Simulation summary

## Bi2AsTe (R-3m, #166), (10-10) surface, 3.9 Å thick film
DFT-r2SCAN results
average nearest-neighbor distance: 2.803 angstrom
slab thickness between the outermost nuclei: 3.425 angstrom
separation of the closest pair of atoms: 2.634 angstrom

## AmCsCl6 (R-3m, #166)
r²SCAN+rVV10 results
energy above the convex hull: 88 meV atom⁻¹
energy of cohesion: 3.21 eV/atom
density ρ: 3.91 g/cm³
energy of formation including the spin-orbit interaction: -1.857 eV/atom

## ZrGe3 (Cmcm)
PBEsol+D3(BJ) results
remark: without LO-TO splitting
highest optical phonon frequency at Γ: 279 cm⁻¹

## MnI3 (manganese triiodide) (C2/m, #12)
r²SCAN+U+rVV10 results
Mn-site μ_spin magnitude (incl. SOC): 4.40 μB
total spin mag. moment incl. SO coupling: 4.19 μB per formula unit

## NiAu2Sn4 (R-3m)
DFT-r2SCAN results
EFG V_zz (Ni): -1.86 ×10²¹ V/m²
η of the EFG at Ni: 0.02
Ni quadrupolar coupling constant C_Q (absolute value): 7.30 MHz
maximum nickel nuclear quadrupole resonance (NQR) frequency: 3.65 MHz

## Ba4As2O (I4mm)
r²SCAN and r²SCAN+rVV10 results
largest ω_LO among the polar modes: 302 cm⁻¹

## Zn3Ta4 (P6/mmm, #191)
DFT-r2SCAN results
EFG V_zz (Zn): 2.50 ×10²¹ V/m²
η of the EFG at Zn: 0.04
Zn quadrupolar coupling constant C_Q (absolute value): 7.39 MHz
maximum zinc nuclear quadrupole resonance (NQR) frequency: 2.22 MHz

## RhNbTaTi (F-43m, #216)
DFT-r2SCAN results
Fermi-level DOS projected onto Ti 3d orbitals (per eV per Ti atom): 0.73
Fermi-level DOS projected onto Ta 5d orbitals (per eV per Ta atom): 0.46
Fermi-level DOS projected onto Nb 4d orbitals (per eV per Nb atom): 1.50
Fermi-level DOS projected onto Rh 4d orbitals (per eV per Rh atom): 0.63

## Ga5RuZr (P4/mmm, #123)
DFT-r2SCAN results
average imaginary part of the interband relative permittivity (800–2500 nm): 25

## U2LiNa3S6 (C2/m, #12)
DFT-r2SCAN results
EFG V_zz (Li): 0.03 ×10²¹ V/m²

## BeCd2Te3 (Cmc2_1, #36)
r²SCAN+rVV10 results
V/N: 29.9 Å3/atom

## Al4AuPdY2 (Amm2, #38)
DFT-r2SCAN results
rigidity modulus: 62.9 GPa
tensile modulus: 157 GPa
Poisson's ratio ν: 0.24
density ρ: 6.40 g/cm³
incompressibility K: 100 GPa
universal anisotropy: 0.50